Calculated properties

BaPdF4 (space group I4/mcm)
functional: HSE
calculated band gap: 3.82 eV

Zr2Rh5GaB2 (space group P4/mbm)
functional: r²SCAN
mean interband ε2 from 800 to 2500 nm: 25

ScNb (space group Pm-3m)
functional: r²SCAN
volume: 21.2 Å³/atom

K3MoO3(PO4) (space group C2/m)
functional: r²SCAN
field gradient Vzz (Mo): 10.0 ×10²¹ V/m²
field gradient's asymmetry (Mo): 0.88
quadrupole coupling size (Mo): 5.34 MHz
highest NQR line (Mo): 1.44 MHz
field gradient Vzz (P): 2.86 ×10²¹ V/m²
field gradient's asymmetry (P): 0.93